Calculated properties

## TbHP4O12 (space group P21/c, No. 14)
DFT-HSE06 results
remark: 4f levels left out
computed smallest direct gap: 7.73 eV

## Gd3Co3Ga (space group Cmcm)
DFT-r2SCAN results
electronic density of states at the Fermi level N(E_F): 0.67 per eV per atom

## P3121 GeO2(10-10) on P-3m1 SrMg2Sb2(10-11)
r²SCAN+rVV10 with HSE06 band edges results
band offset VBM(GeO2) − VBM(SrMg2Sb2): -3.44 eV
band offset CBM(GeO2) − CBM(SrMg2Sb2): 0.70 eV

## HfRh5Al4 (space group P4/mmm, No. 123)
DFT-r2SCAN results
rigidity modulus: 108 GPa
elastic modulus: 277 GPa
transverse contraction ratio: 0.28
calculated density: 9.51 g/cm3
incompressibility K: 210 GPa
A_U: 0.08